Compound; Space group; System; Functional; Remark; E_form (EF at midgap) [eV]
CuSCN; P63mc; Cl on S's site, in equilibrium with the phases into which the crystal would decompose; r2SCAN with HSE06 band edges; -; 0.55
Ca7LiGe3H3; Pnma; vacant lithium site (Va_Li), growth conditions most conducive to defect formation; r2SCAN with HSE06 band edges; further charges may be stable; 0.37
ordered MgSe0.2S0.8; I4/mmm; native sulfur interstitial (S_i), growth conditions most conducive to defect formation; r2SCAN with HSE06 band edges; -; 2.62
monoclinic HfO2; P21/c; substitutional hydrogen on the oxygen site (H_O), at (0.43, 0.17, 0.66), Wyckoff 4e, for the growth condition that minimizes the defect's E_f; r2SCAN with HSE06 band edges; -; -0.80